Within r2SCAN+rVV10, Cu₂PS₅ (space group P1) is found to have a calculated electronic band gap of 0.17 eV.
Al₅P₄Sb (space group Imm2) (lattice fixed to that of Ga₅P₄Sb) was studied in LMBJ, where its calculated electronic band gap equals 1.11 eV.
Within HSE12s, Co₂ZrSi₂ (space group I4/mmm) (-1% strain applied along the [100] axis) is found to have a calculated electronic band gap of 0.00 eV.
YTlSTe (space group R3m) was studied in HSE06 hybrid DFT, where its calculated electronic band gap equals 1.85 eV.
Within r2SCAN meta-GGA, CrPd₁₂In₃ (space group P4/mmm) is found to have a calculated electronic band gap of 0.00 eV.
In₂CS (space group P4̄m2) was studied in AM05, where its calculated electronic band gap equals 0.59 eV.
Ba2AsI (space group R-3m) was studied in r2SCAN+rVV10, where its calculated electronic band gap equals 1.39 eV.
Measurements on AlP (F-43m) find a band gap of 2.45 eV (300 K, indirect). Within BLYP, AlP (space group P42/mnm) is found to have a calculated electronic band gap of 1.86 eV.
CuPF₆ (space group Fm3̄m) was studied in HSE06 hybrid DFT, where its calculated electronic band gap equals 3.48 eV.
Within HSE06 hybrid DFT, Si₂C₃ (space group I4̄m2) is found to have a calculated electronic band gap of 2.12 eV.
SrZrTe4 (space group Cmcm) was studied in HSE06 hybrid DFT, where its calculated electronic band gap equals 0.00 eV.
Within HSEsol, Ga₅N₂P₂As (space group R3m) is found to have a calculated electronic band gap of 0.00 eV.
HgPdTeO₆ (space group P3̄1c) was studied in r2SCAN meta-GGA, where its calculated electronic band gap equals 1.69 eV.
Within HSE06 hybrid DFT, CsNpV2O8 (space group C2/m) is found to have a calculated electronic band gap of 2.60 eV.
Ho2Au2Sn (space group P42/mnm) was studied in HSE06 hybrid DFT (remark: 4f levels left out), where its calculated electronic band gap equals 0.00 eV.
CaAu₃SnGe (space group P6̄m2) was studied in HSE06 hybrid DFT, where its calculated electronic band gap equals 0.00 eV.
Within HSE06 hybrid DFT, a random solid solution of GdV₀.₁₂₅Ti₀.₈₇₅O₃ (space group Pnma) is found to have a calculated electronic band gap of 1.35 eV.
Y₂CrFeIn (space group Pmma) (periodic 2/2 multilayer) was studied in HSE06 hybrid DFT, where its calculated electronic band gap equals 0.00 eV.
Within r2SCAN meta-GGA, Rb₃BaMg₂F₉ (space group P3̄m1) is found to have a calculated electronic band gap of 6.96 eV.
Within r2SCAN+rVV10, CaHAt (space group P4/nmm) is found to have a calculated electronic band gap of 3.17 eV.
Zr₃TiO₈ (space group Cmmm) was studied in PBE0, where its calculated electronic band gap equals 5.06 eV.
InAl₃P₂As₂ (space group Cmm2) was studied in PBE0, where its calculated electronic band gap equals 2.63 eV.
CdHg₃SSeTe₂ (space group Cm) was studied in HSE06 hybrid DFT, where its calculated electronic band gap equals 0.26 eV.
Mg3Rh4Ga (space group P4/mmm) was studied in PBEsol+DMFT, where its calculated electronic band gap equals 0.00 eV.
Na₃AuCl₆ (space group P2₁/c) was studied in r2SCAN+rVV10, where its calculated electronic band gap equals 1.79 eV.
Within r2SCAN meta-GGA, FeCoPd3 (space group P21/m) is found to have a calculated electronic band gap of 0.00 eV.
Within r2SCAN meta-GGA, NiPd3AlSi3 (space group R3) is found to have a calculated electronic band gap of 0.00 eV.
Hg5Sn3Se8 (space group R-3m) was studied in sX-LDA, where its calculated electronic band gap equals 0.00 eV.
Within HSE06 hybrid DFT, RbAmSe₂ (space group R3̄m) is found to have a calculated electronic band gap of 1.03 eV.
Si₂TeSe (space group Pm) was studied in r2SCAN+rVV10, where its calculated electronic band gap equals 0.00 eV.
MgSc2SnO (space group P4/mmm) was studied in r2SCAN meta-GGA, where its calculated electronic band gap equals 0.00 eV.
Cu₂ZnSiS₂Se₂ (space group Fmm2) (at p = 8 GPa) was studied in revM06, where its calculated electronic band gap equals 4.03 eV.